First-principles data

r²SCAN predicts that ussingite (Na<sub>2</sub>AlSi<sub>3</sub>O<sub>8</sub>(OH)) (at 300 K) has a lattice heat conductivity of 2.1 W/m-K, a k<sub>L</sub> (no isotope scattering) of 2.1 W/m-K, a lattice contribution to the thermal conductivity with 100 nm grains of 1.9 W/m-K, a lattice thermal diffusivity of 1.0 mm²/s, a constant-volume heat capacity of 2.09 MJ/(m³ K) and a heat-capacity-weighted phonon–phonon linewidth in per cent of frequency of 3.3.
r²SCAN predicts that SnAs<sub>2</sub>O<sub>4</sub> (P2<sub>1</sub>/c) (at 300 K) has a lattice thermal conductivity along the a axis of 1.1 W/m-K, a b-axis lattice thermal conductivity of 0.96 W/m-K and a lattice part of the thermal conductivity along c of 0.94 W/m-K.